Compound & Space group & Case & Theory & Remark & Result \\
\hline
hexagonal Ti₆MnSe₂ & P6̄2m & - & r²SCAN & metallic, and in good metals electrons carry most of the heat & B/G ratio 1.87; longitudinal wave velocity 6.13 km/s; sound velocity v_T (shear mode) 3.43 km/s; average speed of sound 3.81 km/s; Θ_D 453 K; minimum lattice thermal conductivity 1.2 W/m·K \\
MoIr3Al2 & P4/mmm & - & vdW-DF-cx & - & mean atomic volume 14 Å³/atom \\
monoclinic NaMn₂Cl₆ & C2/m & - & r2SCAN+U shifted to the HSE06 gap & - & calculated absorption threshold measured from the band-gap energy 0.17 eV; threshold energy for direct absorption of 10 per micrometer 0.65 eV; α_dir(589 nm) 12 per μm; ideal PCE at 0.5 μm absorber thickness (direct transitions only) 9.5 % \\
orthorhombic Ca₂PtH₄ & Pmmn & - & r²SCAN & - & bulk elastic modulus 49 GPa \\
RuSe₂ (100) (Pa3̄)/CdSiAs₂ (101) (I4̄2d) & - & - & r2SCAN+rVV10 & - & separation work 0.59 J/m²; shortest distance across the interface 2.44 angstrom; interface dipole Δ 0.33 eV \\
orthorhombic V₂WPd & Cmmm & - & r²SCAN & - & C_abs/V of a small sphere in water (400–700 nm) 11 μm²/μm³; C_abs/V of a small sphere in water (700–1350 nm) 3.9 μm²/μm³ \\
Pnma PtGe(101) on Pm-3m LaAlO3(110) & - & - & r2SCAN+rVV10 & - & shortest distance across the interface 1.86 angstrom; interface dipole Δ 1.14 eV \\
rhombohedral ordered SnS₀.₆Se₀.₄ & R3̄m & - & PET-MAD-S 1.6 (machine-learned potential) & - & frequency of the lowest Γ-point optical mode (negative values denote imaginary frequencies) -57.68 1/cm \\
K2Ca2Si2O7 & P-31m & - & HSE06 & - & calculated band gap 6.7 eV \\
trigonal Al₃Co₂ & P3̄m1 & - & PET-OMat-S (machine-learned potential) & - & formation energy per atom -0.4 eV/atom \\
orthorhombic KZrF₅ & Immm & -1.5% (001) biaxial strain & SG4 & - & strain energy 3.979 meV per atom; mean in-plane stress σ_∥ (positive = tensile) -1.650 GPa \\
monoclinic C₁₄H₁₆N₂ & P2₁/c & - & r2SCAN+rVV10 & - & m*_DOS (electrons) 5.0 m0; effective density of states in the conduction band at 300 K 2.8e+20 cm^-3; gap to the next-higher conduction band 0.00 eV; hole effective mass 11 m0; m*_DOS,h 15 m0; valence-band effective DOS at 300 K 1.4e+21 cm^-3 \\